orthorhombic FeSrO2 (space group No. 63) by DFT-r2SCAN => net magnetization 1.00 μ_B/atom